Simulation summary

| Crystal | Space group | Case | Functional | Remark | Result |
|---|---|---|---|---|---|
| Pd6Fe2B | Fm-3m | - | DFT (r2SCAN) | - | volume scaling exponent of the magnetic moment 0.16; bulk modulus B 177 GPa |
| IrFeCaP2(1 0 0) surface | I-4m2 | film 3.9 angstroms in thickness | DFT (PBEsol) | doubtful: the cells may differ in a second way, such as a distortion that only some of them made, so their differences needn't come from the stated change | minimum atomic pair distance r_min 2.250 Å |
| Cm InGa3N4(010) [wurtzite (11-20)] on Fddd Ag2SO4(001) | - | - | r2SCAN+rVV10 | - | work per unit area to separate the interface into two free surfaces 1.25 J/m^2; minimum atom–atom distance between film and substrate 1.95 Å; interface dipole (ID) 0.176 eV |
| Y2IrCu | P4/mmm | - | DFT (r2SCAN) | - | unscreened Drude ħω_p 5.31 eV; minimum Drude plasma frequency over polarization directions 5.15 eV; position of the lowest plasmon resonance 10.81 eV; −ε′/ε″ (633 nm) 0.15; absorptance averaged over the solar spectrum in the opaque limit 41 %; luminous transmittance of a 10 nm thick film 39 % |
| MgAu on a SiGe(110) substrate | - | - | DFT (r2SCAN) | - | interfacial energy 0.83 J/m^2 |
| YAl3B3O12H3 | R3 | - | HSE06 with spin-orbit coupling | - | minimum direct gap minus fundamental gap from HSE06 with spin-orbit coupling 0.04 eV; SOC-induced band gap narrowing (HSE06) 0.00 eV |
| MnCoYBaO5(0 0 1) surface | Pm | Mn-terminated, with 2 O beneath | DFT (r2SCAN) | - | vacuum work function 3.21 eV |
| AgPdLa2 | P2_1/m | - | DFT (r2SCAN) | - | elastic shear modulus 11.0 GPa; Young's modulus E 31.1 GPa; Poisson's ratio 0.41; density 7.48 g/cm^3; bulk modulus B 57.5 GPa; elastic anisotropy index Aᵁ 1.3 |